Mg3NbAu4 (P4/mmm) by PET-OMat-S (machine-learned potential) → unit-cell volume 142.8 Å³, number of atoms in the cell 8
ThOS (P4/nmm) by RPBE → unit cell volume (6 atoms) 109.6 Å³, volume per atom 18.26 Å³
Pt4CuAl3 intermetallic (P2/m) by HSE03 → unit cell volume 113.1 Å³, number of formula units Z 1
NbIr2 intermetallic (I4_1/amd) by MACE-MPA-0 (machine-learned potential) → volume of the conventional unit cell 373.4 Å³, number of atoms in the cell 24
rhombohedral lanthanum orthochromite by CHGNet 0.3.0 (machine-learned potential) → unit cell volume (hexagonal axes, 30 atoms) 368.1 Å³
ordered Mg0.75Zn0.25O (Pm-3m) by MACE-MPA-0+D3(BJ) (machine-learned potential) → unit cell volume (8 atoms) 76.02 Å³, volume per atom 9.502 Å³
NaGeTaO5 (C2/c) by r2SCAN meta-GGA → unit cell volume (Z = 4) 411.2 Å³
Ge2Bi2Te5 (Cm) by PET-OMat-S (machine-learned potential) → volume of the conventional unit cell 614.7 Å³, number of formula units Z 2, volume per atom 34.15 Å³
GeBi2S2Te2 (I-4m2) by r²SCAN+rVV10 → cell volume V (14 atoms) 411.4 Å³
NbOBr2I (C2) by MACE-MPA-0+D3(BJ) (machine-learned potential) → unit-cell volume 554.9 Å³, number of formula units Z 4, volume per atom 27.75 Å³
β-mercury(II) sulfide by HSEsol → volume of the conventional unit cell 201.0 Å³, number of formula units Z 4
SbGaP2 (P3m1) by PBE+D3(BJ) → cell volume 100.2 Å³, number of atoms in the cell 4
CsGaO2 (I-42d) by r²SCAN+rVV10 → volume of the unit cell (16 atoms) 280.0 Å³
ordered HgTe0.75Se0.25 (P-43m) by r2SCAN meta-GGA → cell volume V (8 atoms) 272.0 Å³
W3Ta intermetallic (P4_2/mmc) by DFT (PBEsol) → unit cell volume 130.9 Å³, number of atoms in the cell 8
AgRhS2 (P3m1) by r2SCAN meta-GGA → unit-cell volume 72.40 Å³, number of formula units Z 1
C10H10Cl2HgN6O2 (P-1) by r²SCAN+D3(BJ) → conventional cell volume (Z = 1) 337.8 Å³
Fe3PtPd2 intermetallic (Cmmm) by MACE-MPA-0 (machine-learned potential) → volume of the unit cell 168.6 Å³, number of formula units Z 2
lead tin cadmium selenide (PbSn4CdSe6) (P2/m) by MS-PBEl → volume of the unit cell (12 atoms) 325.7 Å³
iron dibromide (P4_2/mnm) by AM05 (remark: not the ground state) → volume of the unit cell (6 atoms) 144.0 Å³, volume per atom 24.00 Å³
AlGa3PN3 (Pm) by HISS → unit-cell volume 102.7 Å³, number of atoms in the cell 8, volume per atom 12.84 Å³
MgAgCu intermetallic (Imma) by DFT (PBEsol) → unit cell volume 195.8 Å³, number of atoms in the cell 12
MgMn2Au3 (P4/mmm) by HISS (remark: not the ground state) → unit-cell volume (6 atoms) 104.9 Å³
Zr4CoSi (I422) by r2SCAN meta-GGA → unit-cell volume (Z = 2) 228.5 Å³
manganese copper arsenide (Mn3Cu2As3) (I4/mmm) by r2SCAN meta-GGA → unit-cell volume 258.2 Å³, number of formula units Z 2, volume per atom 16.14 Å³
dicobalt germanide (P4/nmm) by r2SCAN meta-GGA → cell volume V (Z = 2) 73.51 Å³
manganese silicide (Mn8Si) (I4/mmm) by DFT (PBEsol) → unit cell volume (Z = 2) 188.8 Å³
Co2Pd2GeSi (P-6m2) by DFT (PBE) (remark: not the ground state; doubtful) → cell volume (6 atoms) 79.90 Å³, volume per atom 13.32 Å³
MoW3S6Se2 (Cm) by SevenNet-l3i5+D3(BJ) (machine-learned potential) → volume of the conventional unit cell 427.4 Å³, number of formula units Z 2
thallium bromide (TlBr2) (I-42m) by vdW-DF-cx → cell volume 449.3 Å³, number of atoms in the cell 12
B4SbP3 (P-43m) by DFT (PBE) → unit-cell volume 105.7 Å³, number of formula units Z 1
KAlO2 (Fd-3m) by PET-OMAD-S (machine-learned potential) → cell volume V 515.3 Å³, number of formula units Z 8, volume per atom 16.10 Å³